First-principles data

compound & symmetry & method & result \\
\hline
Al₂Ni₅Mn & No. 139 & DFT-PBEsol & cell volume (16 atoms) 180.6 Å³; volume per atom 11.29 Å³ \\
Bi₃Ba₄LiO₁₂ & No. 229 & DFT-r2SCAN & unit-cell volume (40 atoms) 614.4 Å³ \\
Cu₂SiTe₃ & No. 36 & DFT-HSE06 & cell volume V 631.9 Å³; number of atoms in the cell 24; volume per atom 26.33 Å³ \\
Y6AlGaC2 & Fm-3m & PET-MAD-S 1.6 (machine-learned potential) & conventional cell volume (40 atoms) 921.1 Å³ \\
Ga₅PtLa & No. 123 & DFT-PBEsol & unit cell volume (Z = 1) 135.1 Å³ \\
NiCuLuBaO₅ & No. 99 & DFT-PBEsol & volume of the conventional unit cell (9 atoms) 106.0 Å³ \\
AgRh & No. 156 & SevenNet-0 (machine-learned potential) & conventional cell volume (Z = 2) 64.72 Å³ \\
GaZnCo₂ & No. 139 & PET-OMat-S (machine-learned potential) & unit cell volume (Z = 4) 198.2 Å³ \\
CrBi₂S₄ & No. 6 & r2SCAN+rVV10 & volume of the unit cell (42 atoms) 927.8 Å³; volume per atom 22.09 Å³ \\
Cu₂Ni & No. 63 & DFT-PBEsol & unit cell volume (12 atoms) 131.5 Å³ \\
δ-MgB₂H₈ & - & r2SCAN+rVV10 & volume of the conventional unit cell 185.2 Å³; number of atoms in the cell 22 \\
Ba₂SbAt & No. 166 & r2SCAN+rVV10 & cell volume (hexagonal axes, 12 atoms) 558.8 Å³ \\